FrIrCl₆ (R-3m, No. 166)
functional: r²SCAN+rVV10
electronic DOS at the Fermi energy: 0.53 per eV per atom

YMg (Cmmm)
functional: r²SCAN
electronic DOS at the Fermi energy: 0.56 per eV per atom